Computed values

According to LDA, Ge2S3 (R-3) (remark: doubtful: it relaxed to a cell whose proportions differ from the given one's by over 8%) has a C33 of 66.45 GPa, a C44 of 35.53 GPa and a ν_H of 0.329. As measured, Ge2S3 (amorphous) has a Poisson's ratio of 0.244 (glass). According to r2SCAN, NiSiN glass (atomic ratio Ni:Si:N = 55:14:31) (remark: a learned potential made the glass; this method failed its lab check) has a thermal conductivity at 100 K of 1.33 W m-1 K-1, a thermal conductivity at 150 K of 1.89 W m-1 K-1, a thermal conductivity at 200 K of 2.41 W m-1 K-1, a thermal conductivity at 250 K of 2.91 W m-1 K-1, a thermal conductivity at 400 K of 4.38 W m-1 K-1 and a thermal conductivity at 500 K of 5.38 W m-1 K-1. At the r2SCAN with HSE06 band edges level, a Ca3Au contact on InGaP2(001) (remark: this method failed its lab check) shows an n-type barrier height of 0.55 eV and a p-type barrier height of 1.18 eV. According to r2SCAN, pyrochlore Pb2Sb2O7 has a N(E_F) of 0.37 per eV per atom. According to PET-MAD-S 1.6 (machine-learned potential), the ZnCd4S3Se2 (010) surface (Cm) (6.2 Å film) has a surface energy σ of 0.44 J m-2. According to r2SCAN, CsNpO4 (P21/c) has a mean Bader charge on cesium atoms of 0.91 e, a mean Bader charge on neptunium atoms of 2.96 e and a mean Bader charge on oxygen atoms of -0.97 e. According to r2SCAN, a neutral Te-site vacancy in Al2Sc5Te2 (Cmce) (Te-rich) has an E_f of 4.14 eV. According to r2SCAN, the (131) surface of Mg2Rh3Zn (Cmmm) has an E_vac − E_F of 4.42 eV. According to r2SCAN+rVV10, C18H14O3 (P-1) has a theoretical minimum vertical gap between the valence and conduction bands of 1.23 eV. According to r2SCAN+U+rVV10, CrHBr4 (C2/c) has an atomic volume of 28.0 Å3/atom. According to r2SCAN, CaGeN (P4/nmm) has a shear modulus μ of 57 GPa and a modulus of elasticity of 140 GPa. According to r2SCAN, ZnMn2C (P6_3/mmc) has a shear modulus μ of 98.2 GPa, a modulus of elasticity of 239 GPa, a Poisson's ratio σ of 0.22, a calculated density of 6.80 g/cm3, a bulk modulus under hydrostatic loading of 141 GPa and a universal anisotropy of 0.03. At the r2SCAN level, AuPtZr2 (P2_1/m) shows a C44 of 75.2 GPa, a C55 of 36.7 GPa, a C66 of 84.2 GPa, a C15 of 35.8 GPa, a C25 of -4.3 GPa and a C35 of -15.9 GPa. According to r2SCAN, RuPt3Cu2Al6 (I4mm) has a heat of formation of -0.74 eV per atom. According to r2SCAN and r2SCAN+rVV10, SnMgCu2Te4 (I-42m) has a maximum polar LO phonon wavenumber of 281 cm-1. According to PBEsol, Mo4Sc3 (I4/mmm) has an atomic volume of 18.1 Å3/atom. At the r2SCAN+rVV10 level, Hf21.1La10.5Si3.5O64.9 glass (remark: a learned potential made the glass) shows a k_min(300 K) in the Cahill-Pohl model of 0.83 W m-1 K-1, a high-temperature limit of the Cahill-Pohl minimum thermal conductivity of 0.91 W m-1 K-1, a longitudinal sound velocity v_l of 4.61 km/s and a shear wave velocity of 2.37 km/s. At the r2SCAN+rVV10 level, BiAsTeSe2 (R3m) shows an atomic volume of 27.8 Å3/atom. According to HSE06+D3(BJ), ordered Mo0.25W0.75Te2 (Pm) (remark: doubtful: the cell's symmetry or starting geometry may have kept it from a lower structure) has an excess enthalpy over a mechanical mixture of P21/m MoTe2 and P21/m WTe2 of -0.608 meV atom⁻¹. At the HISS level, Li7Cu (Cmmm) (+1.5% shear strain between [010] and [100]) shows a theoretical E_g of 0.00 eV. At the r2SCAN level, ordered Ga1.5Al0.5O3 (P-1) shows a C24 of 20.0 GPa, a C25 of 0.2 GPa, a C26 of 0.3 GPa, a C34 of -11.2 GPa, a C35 of 0.1 GPa and a C36 of 0.1 GPa. At the r2SCAN level, AlMnLa3S7 (P6_3) shows a mean Bader basin volume V_Bader of La of 20.9 Å^3, a mean Bader basin volume V_Bader of Mn of 10.9 Å^3, a mean Bader basin volume V_Bader of Al of 4.9 Å^3 and a mean Bader basin volume V_Bader of S of 28.3 Å^3. According to r2SCAN+rVV10, the (11-20) surface of BiTeBr (P3m1) has a surface energy σ of 0.51 J m-2. According to r2SCAN+rVV10, MgBr2 (P-3m1) has an energy cost of exfoliation per unit area (ΔE_exf) of 11.6 meV/Å², an energy per atom required to isolate a layer from the bulk of 49 meV atom⁻¹, a monolayer IP of 7.75 eV, an E_vac − E_CBM (monolayer) of 1.99 eV and a geometric thickness of one layer (without vdW radii) of 3.00 Å.